Q: What does r2SCAN+rVV10 give for MgSn2Sb2 in Cmc21?
A: The ωp is 2.79 eV, the square root of the mean-square Fermi velocity is 6.30 ×10⁵ m/s, the λ × ρ0 is 42.5 ×10⁻¹⁶ Ω m², the minimum plasma frequency is 1.87 eV, the max. plasma freq. is 3.17 eV and the ρλ product along the best axis is 33.0 ×10⁻¹⁶ Ω m².

Q: What does r2SCAN give for YSiSe3 in P21/c (remark: has imaginary modes; without LO-TO splitting)?
A: The highest optical phonon frequency at Γ is 559 cm^-1.

Q: What does r2SCAN give for the (10-10) face of Ta8C5 in P63mc?
A: The electron work function is 4.08 eV.

Q: What does DD-RSH-CAM with spin-orbit coupling give for ZnGaAsS in R3m?
A: The computed lowest direct band-to-band transition energy minus band gap in DD-RSH-CAM is 0.00 eV.